{"compound": "Sr3Ca4", "space_group": "#71", "method": "r2SCAN", "worst-axis resistivity scaling figure of merit ρ0 × λ [×10⁻¹⁶ Ω m²]": 25.0, "degree of spin polarization of the current [%]": 5}